First-principles data

We ran a model fitted to full electron-phonon transport (PBEsol, on bands fitted to HSE06's, with spin-orbit coupling) on ZnBeTe2 (P-4m2) and found that its maximum n-type power factor (direction-averaged, from a model fitted to full matrix elements) is 6.5 μW/(cm K²).